Compound & Space group & Functional & Result \\
\hline
Al2Te3 & Cmc21 & HSE06 hybrid DFT & unit cell volume (20 atoms) 655.4 Å³ \\
HfI$_2$Se & No. 12 & DFT (PBE) & unit cell volume (Z = 4) 677.9 Å³; volume per atom 42.37 Å³ \\
Na3Sn2Bi & P4/mmm & r2SCAN+rVV10 & unit cell volume 157.2 Å³; number of formula units Z 1; volume per atom 26.20 Å³ \\
S$_3$Y$_4$Zn & No. 221 & r2SCAN meta-GGA & unit cell volume 176.9 Å³; number of atoms in the cell 8 \\
Cu$_5$Pd$_5$Sm$_2$ & No. 47 & r2SCAN meta-GGA & unit cell volume (Z = 1) 195.8 Å³ \\
BN & P-6m2 & optB88-vdW & unit cell volume 35.69 Å³; number of atoms in the cell 4 \\
B2 NiTi & No. 221 & MACE-MPA-0 (machine-learned potential) & unit cell volume 27.45 Å³; number of formula units Z 1 \\
TiTaC & P21/m & vdW-DF2 & unit cell volume (Z = 2) 85.30 Å³ \\
AgCuFr$_2$Se$_4$Ti & No. 21 & DFT (PBEsol) & unit cell volume 516.3 Å³; number of atoms in the cell 18; volume per atom 28.68 Å³ \\
AlGaInN$_3$ & No. 9 & DFT (PBEsol) & unit cell volume (Z = 4) 293.5 Å³ \\
YAu2Zn3 & P6/mmm & HSE06 hybrid DFT & unit cell volume (6 atoms) 109.1 Å³ \\
K2La2O2Br5 & I4/mmm & r2SCAN meta-GGA & unit cell volume (Z = 4) 1209 Å³ \\